DFT results

crystal & space group & method & remark & net magnetic moment [μB/atom] \\
\hline
tolbachite (CuCl2) & C2/m & r2SCAN+D3(BJ) & - & 0.33 \\
ScAsTe3 & R3m & HSE06+D3 & - & 0.00 \\
Cl$_6$Cs$_3$Np & C2/m, #12 & r2SCAN+U & - & 0.40 \\
wolframite-type scandium tantalate & - & r2SCAN & - & 0.00 \\
Br$_5$CuKMn & C2/c, #15 & r2SCAN+U+rVV10 & - & 0.50 \\
Ba$_3$Nb$_2$O$_7$ & I4/mmm, #139 & r2SCAN & - & 0.00 \\
Cl$_5$CrTi & Immm, #71 & PBEsol & - & 0.71 \\
CaY2HfSe6 & C2/c & r2SCAN & - & 0.00 \\
Na2CuNiF7 & Imma & r2SCAN+U & - & 0.00 \\
CoCu$_3$ & I4/mmm, #139 & v2-sregTM & - & 0.39 \\
CrNiP2 & P63/mmc & r2SCAN & - & 0.00 \\
LaPY$_2$ & R-3m, #166 & r2SCAN+rVV10 & - & 0.00 \\
BaSrTcO4 & I4mm & r2SCAN & - & 0.00 \\
NiRuTaZn & F-43m, #216 & r2SCAN & - & 0.11 \\
Mn$_2$RuTi$_2$ & R-3m, #166 & PBEsol & - & 0.16 \\
AmO$_{12}$P$_4$Rb$_2$ & I-4, #82 & r2SCAN & - & 0.37 \\
BaHf$_2$N$_4$Sr & P2$_1$, #4 & r2SCAN & - & 0.00 \\
Cs4RhO4 & C2/m & PBEsol & - & 0.33 \\
F$_4$NaTm & P3, #143 & r2SCAN & 4f moments left out & 0.00 \\
Co$_2$Ni$_4$Pd$_3$ & C2/m, #12 & PBEsol & - & 0.82 \\
FK$_2$O$_5$TaTc & Cmmm, #65 & r2SCAN & - & 0.00 \\
Ag$_3$Cu$_6$Rh & Pm, #6 & PBEsol & - & 0.02 \\
Al$_2$EuPdZn & Fmm2, #42 & PBEsol+U & - & 1.43 \\
C$_3$Hf$_4$Pd & P6$_3$/mmc, #194 & r2SCAN & - & 0.00 \\
Ba$_4$InO$_8$Ta & Cmmm, #65 & HSE06 & - & 0.00 \\
LaTaSi & P4/nmm & r2SCAN & - & 0.00 \\
INO$_4$Y$_4$ & P-3m1, #164 & r2SCAN+rVV10 & - & 0.00 \\
B$_2$O$_4$Pd & I-42d, #122 & r2SCAN+rVV10 & - & 0.00 \\
LiCuPaTe3 & Cmcm & r2SCAN+rVV10 & - & 0.00 \\
ordered BaGe$_{1.5}$Si$_{0.5}$ & P-3m1, #164 & r2SCAN+rVV10 & - & 0.00 \\
Rh$_3$Te$_4$ & C2/m, #12 & r2SCAN+rVV10 & - & 0.00 \\
CN$_3$Zr$_4$ & Cmmm, #65 & r2SCAN & - & 0.00 \\